DFT results

According to r2SCAN, Ce2(CN2)N2 (P-3m1, #164) has a rms displacement at 298 K (Ce, c) of 0.067 Å, a rms displacement at 298 K (Ce, perpendicular to c) of 0.070 Å, a rms displacement at 298 K (C, c) of 0.080 Å, a rms displacement at 298 K (C, perpendicular to c) of 0.096 Å, a rms displacement at 298 K (N, c) of 0.084 Å and a rms displacement at 298 K (N, perpendicular to c) of 0.103 Å.
According to r2SCAN, BaBOF3 (P21/c) has a rms displacement at 298 K (O, a) of 0.115 Å, a rms displacement at 298 K (O, b) of 0.102 Å, a rms displacement at 298 K (O, c) of 0.074 Å, a rms displacement at 298 K (F, a) of 0.126 Å, a rms displacement at 298 K (F, b) of 0.123 Å and a rms displacement at 298 K (F, c) of 0.107 Å.